{"formula": "rubidium chromium titanium oxide (RbCrTi3O8)", "sg": "Cm", "xc": "PBE+U", "remark": "other calculations of this phase find no net moment", "total magnetization [μB per formula unit]": 3.00}
{"formula": "LaHf3As4", "sg": "Pmmn", "xc": "r2SCAN+rVV10", "net magnetic moment [μB per formula unit]": 0.00}
{"formula": "Co2Pd2Ni3", "sg": "Cm", "xc": "r2SCAN+rVV10", "remark": "another spin order may be lower", "net magnetic moment [μB per formula unit]": 6.88}
{"formula": "Li2MgBr4", "sg": "I-42m", "xc": "r2SCAN+rVV10", "total spin moment per formula unit [μB]": 0.00}
{"formula": "nickel gallium selenide (NiGa2Se4)", "sg": "I-42m", "xc": "PBE", "remark": "another spin order may be lower", "total spin moment [μB/formula unit]": 1.92}
{"formula": "manganese iron boride (MnFe3B4)", "sg": "Pm", "xc": "LDA", "magnetic moment [μB/formula unit]": 5.14}
{"formula": "lanthanum copper antimonide (La12Cu11Sb16)", "sg": "P-4", "xc": "r2SCAN", "magnetic moment [μB per formula unit]": 0.00}
{"formula": "calcium lead sulfide (Ca3Pb4S7)", "sg": "C2/m", "xc": "r2SCAN+rVV10", "net moment [μB/formula unit]": 0.00}
{"formula": "ZrNiCu4 intermetallic", "sg": "F-43m", "xc": "r2SCAN", "total spin moment [μB per formula unit]": 0.00}
{"formula": "sodium magnesium chloride (Na2MgCl4)", "sg": "Pbam", "xc": "r2SCAN+rVV10", "total spin moment [μB/formula unit]": 0.00}
{"formula": "Ru2VGa intermetallic", "sg": "Cmcm", "xc": "r2SCAN", "net magnetic moment [μB per formula unit]": 0.00}
{"formula": "magnesium niobium nitride (MgNb2N3)", "sg": "P63/mcm", "xc": "r2SCAN", "magnetic moment per formula unit [μB]": 0.00}
{"formula": "AcMnTeO6", "sg": "P312", "xc": "PBEsol+SOC", "remark": "another spin order may be lower", "net magnetic moment [μB per formula unit]": 4.00}
{"formula": "niobium bismuth telluride (Nb6BiTe)", "sg": "Pm-3", "xc": "revTPSS", "total magnetization [μB per formula unit]": 0.00}
{"formula": "LaNiSn intermetallic", "sg": "Pnma", "xc": "r2SCAN+rVV10", "magnetic moment [μB/formula unit]": 0.00}
{"formula": "W3CrPt8 intermetallic", "sg": "Fmmm", "xc": "r2SCAN", "net moment per formula unit [μB]": 0.00}
{"formula": "L21 LaAg2In", "xc": "PBE", "net magnetic moment [μB/formula unit]": 0.00}
{"formula": "potassium copper fluoride (KCuF4)", "sg": "Cmcm", "xc": "r2SCAN", "net magnetic moment per f.u. [μ_B]": 0.00}
{"formula": "Fe3CoNi2 intermetallic", "sg": "P-3m1", "xc": "r2SCAN", "net magnetic moment per f.u. [μ_B]": 12.57}
{"formula": "PbSn2PoTe2", "sg": "I4/mmm", "xc": "r2SCAN+rVV10", "magnetic moment [μB per formula unit]": 0.00}
{"formula": "Ti4C3Sb", "sg": "P63/mmc", "xc": "r2SCAN", "total magnetic moment [μB per formula unit]": 0.00}
{"formula": "Li2ThN2", "sg": "P-3m1", "xc": "r2SCAN", "net moment per formula unit [μB]": 0.00}
{"formula": "Fe5SiB2", "sg": "I4/mcm", "xc": "r2SCAN", "magnetic moment per formula unit [μB]": 11.3}
{"formula": "TiNF", "sg": "Pbcm", "xc": "HSE06", "magnetic moment [μB/formula unit]": 0.00}